Calculated properties

Within PBE, YHf4OsAu4 (P4/m) is found to have a unit cell volume (Z = 1) of 198.8 Å³ and a volume per atom of 19.88 Å³.

Within PET-OMAD-S (machine-learned potential), tetragonal Mg5Rh4Pd intermetallic (P4/mmm) is found to have a volume of the unit cell (Z = 1) of 147.9 Å³.

tetragonal Ca2Au4Zn3Ga intermetallic (P-4m2) was studied in PBEsol, where its conventional cell volume (Z = 1) equals 195.6 Å³.

Within HSE06, InZn2Sn (Fm-3m) is found to have a cell volume V (16 atoms) of 348.0 Å³ and a volume per atom of 21.75 Å³.

Within r2SCAN+rVV10, monoclinic Li2B2O4(OH)4 (P21/c) is found to have a unit cell volume of 266.2 Å³ and a number of atoms in the cell of 32.

Within PBEsol, cubic hafnium scandium nitride HfSc3N4 (Pm-3m) is found to have a volume of the conventional unit cell (Z = 1) of 89.14 Å³.

monoclinic Ba4Cu3 intermetallic (C2/m) was studied in HSE06, where its unit cell volume equals 561.2 Å³ and its number of formula units Z equals 2.

Within r2SCAN+U, orthorhombic TlBa2Cu2AmO7 (Pmm2) is found to have a volume of the unit cell of 191.1 Å³ and a number of formula units Z of 1.

tetragonal lanthanum ruthenium cobalt boride LaRuCoB2 (I-4m2) was studied in r²SCAN, where its volume of the unit cell equals 145.8 Å³, its number of formula units Z equals 2 and its volume per atom equals 14.58 Å³.

HfZrVN2 (R3m) was studied in LDA, where its unit cell volume (hexagonal axes, Z = 3) equals 182.0 Å³.

Within PBEsol, triclinic magnesium cadmium zinc sulfide MgCdZnS3 (P1) is found to have a cell volume V of 264.3 Å³ and a number of atoms in the cell of 12.

Within LDA, tetragonal calcium iridium nitride CaIrN (P42/mmc) is found to have a unit cell volume of 89.76 Å³ and a number of formula units Z of 2.

rhombohedral indium titanium selenide InTiSe2 (R-3m) was studied in r²SCAN, where its conventional cell volume (hexagonal axes, 12 atoms) equals 294.5 Å³.

CaFe2O4-type NaScHfO4 was studied in r²SCAN, where its volume of the conventional unit cell (28 atoms) equals 338.2 Å³.

Within PBEsol, rhombohedral magnesium aluminum oxide MgAl2O4 (R3m) is found to have a unit-cell volume (hexagonal axes) of 397.1 Å³ and a number of formula units Z of 6.

Within r²SCAN, orthorhombic titanium niobium antimonide Ti6NbSb (Amm2) is found to have a unit-cell volume of 284.0 Å³, a number of atoms in the cell of 16 and a volume per atom of 17.75 Å³.

Na5AsSe4Br2 (Amm2) was studied in r2SCAN+rVV10, where its unit cell volume equals 669.1 Å³ and its number of formula units Z equals 2.

Within HSE06, CsCuTe3 (C2/c) is found to have a volume of the conventional unit cell (20 atoms) of 761.4 Å³ and a volume per atom of 38.07 Å³.

HfZrTi2N4 (Pmm2) was studied in PET-MAD-S 1.6 (machine-learned potential), where its cell volume V equals 85.33 Å³ and its number of formula units Z equals 1.

hexagonal Ti4C2AsP (P-6m2) was studied in r2SCAN+SOC, where its unit cell volume equals 103.5 Å³, its number of formula units Z equals 1 and its volume per atom equals 12.94 Å³.

orthorhombic lanthanum platinum carbide LaPtC2 (Amm2) was studied in r²SCAN, where its unit cell volume (8 atoms) equals 125.1 Å³.

L12 LaPd3 (Pm-3m) was studied in SevenNet-0 (machine-learned potential), where its unit-cell volume (Z = 1) equals 75.85 Å³ and its volume per atom equals 18.96 Å³.

hexagonal TiPdAl intermetallic (P63/mmc) was studied in r²SCAN, where its conventional cell volume equals 91.26 Å³, its number of atoms in the cell equals 6 and its volume per atom equals 15.21 Å³.

Within r²SCAN, monoclinic calcium oxide CaO2 (C2/c) is found to have a volume of the unit cell (Z = 4) of 151.8 Å³ and a volume per atom of 12.65 Å³.